Simulation summary

DFT (PBEsol) predicts that Mg6TeSe5 (C2/m) has a unit cell volume (Z = 2) of 507.8 Å³.
DFT (r2SCAN) gives Sc3TaN4 (Cmmm) a volume of the conventional unit cell of 176.3 Å³ and a number of formula units Z of 2.
hybrid DFT (HSE06) gives Co2GaGe2 (P-3m1) a cell volume V (Z = 1) of 66.47 Å³.
r2SCAN+SOC gives ZrMoSi2C4 (P3m1) a unit cell volume (8 atoms) of 99.80 Å³ and a volume per atom of 12.48 Å³.
DFT (PBEsol) predicts that Y2Ge (P-62m) has a volume of the unit cell (9 atoms) of 222.1 Å³ and a volume per atom of 24.68 Å³.
DFT (PBEsol) predicts that RbYbS2 (P6_3/mmc) has a conventional cell volume of 203.3 Å³ and a number of atoms in the cell of 8.
MACE-MPA-0 (machine-learned potential) gives Fe5WSi4 (P4/mmm) a unit-cell volume of 106.8 Å³, a number of atoms in the cell of 10 and a volume per atom of 10.68 Å³.
DFT (PBEsol) gives Sn2PbO6 (Cm) a cell volume V of 242.9 Å³ and a number of atoms in the cell of 18.